Computed values

monoclinic HfO2 (P21/c), vacancy of O next to interstitial H / HSE (remark: the atom fills the vacancy) / association energy (Fermi energy at mid-gap, energy cost of separating the pair): 0.93 eV / association energy (neutral pair from neutral constituents, energy cost of separating the pair): 3.05 eV
hafnium zirconate (HfZrO4) (Pc, #7), Sc_Hf-V_O pair, ordered arrangement of the alloy atoms / HSE (remark: the host may rearrange around Sc_Hf(+1)) / association energy (Fermi level at the host's own trapped hole's level, energy cost of separating the pair): 0.32 eV